Compound	Symmetry	Theory	Remark	Formation energy [eV per atom]	observed
Lu6Cr3Th11O40	P-42m, No. 111	r²SCAN	-	-3.64	-
Ta4Nb2Mo5W	I4/mmm, No. 139	GGA-PBEsol	-	-0.16	-
Li2Pd3B	P4332, No. 212	r2SCAN0	-	-0.54	-
YNi2GeSb	I4mm, No. 107	HSE	-	-0.73	-
PdAuCu	I4mm, No. 107	SOGGA11	doubtful: it relaxed to a cell whose proportions differ from the given one's by over 8%	-0.13	-
HgInF5	Cmcm, No. 63	r²SCAN	-	-2.25	-
Cs2Ce3S6	C2/m	r2SCAN+rVV10	-	-2.11	-
Lu3Si5N9O	Pbcm, No. 57	r²SCAN	-	-1.75	-
Ta2GaC	R-3m, No. 166	RPA@r2SCAN	-	-0.50	-
BiIr2SbSe2	P21, No. 4	r²SCAN	-	-0.43	-
ScNi3Si2	Pmmn, No. 59	r²SCAN	-	-0.74	-
Rh4Al	I4/m, No. 87	r²SCAN	-	-0.41	-
Bi4Ge4O10(BO4)(AsO4)	P-1	HSE	-	-1.52	-
Sc2MoB6	P6/mmm, No. 191	GGA-PBEsol	-	-0.86	-
HfCoPdZn	F-43m	r²SCAN	-	-0.46	-
YP	Pm-3m, No. 221	GGA-PBEsol	-	-1.16	YP (NaCl type, Fm-3m): formation enthalpy = -73.7 kcal/mol